DFT results

Task: estimate the r²SCAN with HSE06 band edges result for an aluminum-on-zinc antisite (Al_Zn) in ZnAlPSe (space group R3m, rhombohedral) (in the growth regime where the defect forms most readily) (remark: further charges may be stable).
Answer: ΔE_f(q = +1) with the Fermi energy at the VBM -1.47 eV and ΔE_f(q = -1) with the Fermi energy at the VBM 4.21 eV

Task: estimate the r2SCAN result for Zr₉In₂Sn (space group P4/mmm, tetragonal).
Answer: minimum zirconium–tin bond distance d_min 3.15 Å, distance between nearest zirconium atoms 3.15 Å and minimum zirconium–indium bond distance d_min 3.16 Å

Task: estimate the r²SCAN+SOC result for hole transport in ZnH₂Se₂O₈ (space group P2₁/c, monoclinic) (remark: The holes are so heavy that they may hop rather than move in bands, which the calculation assumes).
Answer: absolute Seebeck coefficient S(T = 600 K) at doping level N = 1e+18 cm⁻³ 825 μV K⁻¹, absolute Seebeck coefficient S(T = 600 K) at doping level N = 1e+19 cm⁻³ 627 μV K⁻¹, absolute Seebeck coefficient S(T = 600 K) at doping level N = 1e+20 cm⁻³ 428 μV K⁻¹ and absolute Seebeck coefficient S(T = 600 K) at doping level N = 1e+21 cm⁻³ 231 μV K⁻¹

Task: estimate the r2SCAN result for Y₅Se₂S₅ (space group C2/m, monoclinic).
Answer: PDOS(E_F) of yttrium 4d orbitals per eV per atom of Y 0.25, PDOS(E_F) of selenium 4p orbitals per eV per atom of Se 0.015 and PDOS(E_F) of sulfur 3p orbitals per eV per atom of S 0.023

Q: What does r2SCAN give for RbKHgF₆ (space group P3m1, trigonal)?
A: The ab-plane hole mass is 4.5 m₀.

Task: estimate the r²SCAN+rVV10 result for Ta₂Tc (space group I4/mmm, tetragonal).
Answer: formation energy from the elements -0.45 eV atom⁻¹

Q: What does r2SCAN give for ScAsO₄·H₂O (space group P1̄, triclinic)?
A: The m*_DOS (electrons) is 2.4 m₀, the N_c at room temperature is 9.4e+19 per cm³, the energy offset of the second conduction band from the first is 0.31 eV, the hole effective mass m_h* is 7.3 m₀, the m_h* (DOS) is 12 m₀ and the valence band effective density of states N_v at room temperature is 1e+21 per cm³.

Q: What does HSE06 give for RbAlF₄ (space group Pmmn, orthorhombic)?
A: The calculated direct band gap is 9.62 eV and the calculated energy gap including spin-orbit interaction is 9.58 eV.

Task: estimate the r2SCAN result for AgBi₃S₆ (space group P1̄, triclinic) (remark: doubtful: differences from other cells or methods may come from unequal k-meshes, smearings or other settings).
Answer: lowest q = 0 optical phonon frequency ν_opt (minus sign if imaginary) 31.00 cm-1

Q: What does r²SCAN+rVV10 give for PbF₄ (space group I4/mmm, tetragonal)?
A: The minimum lead–fluorine bond distance d_min is 1.97 Å.

Q: What does DD-r²SCANH give for C4HN5 (space group P21/c) (+2.4% biaxial strain in the (010) plane)?
A: The calculated E_g (direct) is 7.063 eV.

Q: What does r2SCAN give for chalcopyrite CuAlSe₂?
A: The elastic compliance sum S11 + S12 at 0 K is 12.1 1/TPa, the s13(0 K) is -7.22 1/TPa and the s33(0 K) is 18.8 1/TPa.